{"formula": "Ag3Co2CuSn2", "sg": "No. 38", "xc": "DFT-PBE", "remark": "another spin order may be lower", "net magnetic moment [μB per formula unit]": 2.48}
{"formula": "Fe2O14P4Sr", "sg": "No. 2", "xc": "r2SCAN+U", "net magnetic moment [μB per formula unit]": 0.00}
{"formula": "PbInFeF6", "sg": "P3m1", "xc": "DFT-r2SCAN", "remark": "another spin order may be lower", "net magnetic moment [μB per formula unit]": 5.00}
{"formula": "Ca2CoO9Te3", "sg": "No. 2", "xc": "PBE+U", "net magnetic moment [μB per formula unit]": 0.00}
{"formula": "Al2AsAu5Sr", "sg": "No. 51", "xc": "DFT-r2SCAN", "net magnetic moment [μB per formula unit]": 0.00}
{"formula": "AuH2Rb", "sg": "No. 194", "xc": "DFT-PBEsol", "net magnetic moment [μB per formula unit]": 0.00}
{"formula": "MgO6Ti2Zn", "sg": "No. 146", "xc": "DFT-r2SCAN", "net magnetic moment [μB per formula unit]": 0.00}
{"formula": "RbZrS2", "sg": "P63/mmc", "xc": "DFT-r2SCAN", "net magnetic moment [μB per formula unit]": 0.00}
{"formula": "SrSn2Cl6", "sg": "P31m", "xc": "optB86b-vdW", "net magnetic moment [μB per formula unit]": 0.00}
{"formula": "Ba2Fe3O7Y", "sg": "No. 12", "xc": "PBE+U", "remark": "another spin order may be lower", "net magnetic moment [μB per formula unit]": 1.00}
{"formula": "Co16Ge12Nb15Si4Ti", "sg": "No. 217", "xc": "revTPSS", "net magnetic moment [μB per formula unit]": 0.00}
{"formula": "CdSnP2", "sg": "Pna21", "xc": "DFT-r2SCAN", "net magnetic moment [μB per formula unit]": 0.00}
{"formula": "BeLiP", "sg": "No. 186", "xc": "r2SCAN+rVV10", "net magnetic moment [μB per formula unit]": 0.00}
{"formula": "B3Ba2N3O3Sr", "sg": "No. 9", "xc": "DFT-HSE06", "net magnetic moment [μB per formula unit]": 0.00}
{"formula": "pyrochlore La2Hf2O7", "sg": "Fd-3m", "xc": "DFT (LDA)", "net magnetic moment [μB per formula unit]": 0.00}
{"formula": "SrCu2Zn3", "sg": "P6/mmm", "xc": "DFT-r2SCAN", "net magnetic moment [μB per formula unit]": 0.00}